DFT results

| Formula | Symmetry | System | Method | Remark | Result |
|---|---|---|---|---|---|
| tetragonal In6CdK | P4/mmm, tetragonal | - | r2SCAN | - | electric field gradient V_zz at K 0.11 ×10²¹ V/m²; K quadrupolar asymmetry parameter η_Q 0.00; absolute value of the nuclear quadrupole coupling constant of potassium 0.158 MHz; highest nuclear quadrupole resonance frequency of potassium 0.079 MHz; electric field gradient V_zz at Cd 1.88 ×10²¹ V/m²; Cd quadrupolar asymmetry parameter η_Q 0.00 |
| monoclinic MnFe3O10P2 | P21/c, monoclinic | - | r2SCAN+U | - | largest atomic magnetic moment 4.19 Bohr magnetons; μ_0M_s 0.00 T; energetic preference for ferromagnetism over the lowest-lying alternative ordering -96 meV per magnetic atom |
| Cs2CdPdCl6 | I4/mmm | - | r2SCAN+rVV10 | - | average atomic basin volume of cesium from Bader analysis 36.6 Å3; average atomic basin volume of cadmium from Bader analysis 16.0 Å3; average atomic basin volume of palladium from Bader analysis 16.7 Å3; average atomic basin volume of chlorine from Bader analysis 29.1 Å3 |
| triclinic GaPSeS3 | P1, triclinic | N at the S position, 1a position with (x, y, z) = (0.36, 0.86, 0.26) | HSE06 | further charges may be stable | acceptor ionization energy (0/−1) 0.72 eV; transition level ε(0/−1) measured down from the CBM 2.42 eV |
| monoclinic NiMgAgF6 | C2/c, monoclinic | - | r2SCAN+U and PBEsol+U | - | electronic dielectric constant 3.38; ionic contribution to the dielectric constant 3.17; refractive index n 1.84; n_max − n_min 0.200; normal-incidence reflectivity from ε_∞ 0.087; α_e 11.7 Å³ per formula unit |
| monoclinic CrSb2Se4 | C2/m, monoclinic | - | r2SCAN+rVV10 | - | Fermi-level DOS projected onto Cr 3d orbitals (per eV per Cr atom) 0.50; Fermi-level DOS projected onto Sb 5s orbitals (per eV per Sb atom) 0.014; Fermi-level DOS projected onto Sb 5p orbitals (per eV per Sb atom) 0.15; Fermi-level DOS projected onto Se 4p orbitals (per eV per Se atom) 0.098 |
| TiW(100) [Fd-3m] [bcc (100)] deposited on PbSe(100) [Fm-3m] | - | - | r2SCAN+rVV10 | - | closest atomic contact across the interface 2.52 Å |
| tetragonal Al4HgIn3Zn4 | I4mm, tetragonal | - | r2SCAN | - | enthalpy of formation 0.1 eV per atom |